DFT results

DFT (r2SCAN) predicts that Mg2SeS [No. 122] has a DOS effective mass m_d* of the conduction band of 0.25 m_e, an effective conduction band density of states (300 K) of 3.1e+18 cm^-3, an energy separation to the next conduction band of 0.31 eV, an effective mass of holes of 1.7 m_e, a density of states effective mass of holes of 3.2 m_e and an effective density of states for holes at T = 300 K of 1.4e+20 cm^-3.

SevenNet-l3i5+D3(BJ) (machine-learned potential) predicts that Cs2PbBrI3 [No. 71] has a frequency of the lowest Γ-point optical mode (negative values denote imaginary frequencies) of 10.71 1/cm.

DFT (r2SCAN) gives Mg2ZrZn9 [No. 166] an ε_2^inter(3 eV) of 26 and an ε_2^inter(5 eV) of 4.6.

SevenNet-l3i5 (machine-learned potential) gives K3TeO3F3 [No. 146] a frequency of the lowest Γ-point optical mode (negative values denote imaginary frequencies) of 60.96 1/cm.

MS2 gives B2 TmCd a sound velocity, longitudinal of 3.38 km s⁻¹, a transverse sound speed c_T of 1.80 km s⁻¹ and a characteristic Debye temperature Θ of 201 K.

OFR2 predicts that molybdenum hemicarbide [No. 60] (ε_biax = +1.5% in the (100) plane) has an electronic density of states near the Fermi level (within about 0.4 eV) of 0.567 states/eV per atom.

r2SCAN+D4 predicts that Rh2VSn [No. 139] (remark: in its own antiferromagnetic order) has a magnetization M of 0.00 μB/atom.

DFT (r2SCAN) gives Mg2Au5Ge [No. 65] a n(Au 5d) per atom summed over filled states of 9.7, a normalized first moment of the occupied Au 5d projected density of states about E_F of -4.90 eV, a n(Ge 4s) per atom summed over filled states of 1.8, a normalized first moment of the occupied Ge 4s projected density of states about E_F of -8.32 eV, a n(Ge 4p) per atom summed over filled states of 3.2 and a normalized first moment of the occupied Ge 4p projected density of states about E_F of -3.94 eV.

r2SCAN+rVV10 with HSE06 band edges predicts that H(i) in Cu2HgSiTe3Se [No. 8] has a (+1/-1) defect level above the top of the valence band of 0.38 eV and a (+1/-1) defect level below the bottom of the conduction band of 0.33 eV.

r2SCAN+rVV10 gives C4H5NO3 [No. 19] a n(C 2p) per atom summed over filled states of 2.5, an occupied C 2p band center relative to the valence band maximum of -4.91 eV, a n(H 1s) per atom summed over filled states of 0.6, an occupied H 1s band center relative to the valence band maximum of -5.17 eV, a n(O 2p) per atom summed over filled states of 4.6 and an occupied O 2p band center relative to the valence band maximum of -3.28 eV.

r2SCAN shifted to the HSE06 gap gives trisodium thioantimonite [No. 198] a refractive index extrapolated to infinite wavelength of 2.23, an ion-clamped dielectric constant of 4.97, a refractive index n (λ = 589 nm) of 2.39, an Abbe number of 9.4, an absorption threshold for vertical transitions at α = 1 μm⁻¹ of 3.33 eV and a theoretical onset energy in excess of the band gap E_g of 0.11 eV.

r2SCAN+rVV10 predicts that Rb4U3PuSe8 [R-3m] has a free-carrier plasma frequency of 0.42 eV, a root-mean-square Fermi velocity of 1.26 ×10⁵ m/s, a product of resistivity and mean free path of 424 ×10⁻¹⁶ Ω m², a smallest principal plasma frequency of 0.05 eV, a maximum plasma frequency of 0.52 eV and a ρ_0λ along the best axis of 284 ×10⁻¹⁶ Ω m².

DFT (r2SCAN) predicts that double perovskite Sr2NdBiO6 (calculated at 300 K) has a lattice contribution to the thermal conductivity parallel to a of 2.5 W/m·K, a lattice thermal conductivity κ_l in the b direction of 2.4 W/m·K and a κ_L,c of 2.4 W/m·K.

DFT (r2SCAN) predicts that Ca5Sn [No. 65] has a real part of the dielectric constant at a wavelength of 633 nm of -3.3 and an imaginary dielectric function ε_2(633 nm) of 11.

DFT (r2SCAN) gives NaCdZn2F7 [No. 74] a ΔE(VB1–VB2) of 0.17 eV.

DFT (r2SCAN) predicts that Cs2KInH6 [No. 225] has a V/N of 19.2 Å3/atom.